Simulation summary

orthorhombic Y4Pd3Pt intermetallic in Pmm2, orthorhombic by r2SCAN -> energy of formation -1.0 eV/atom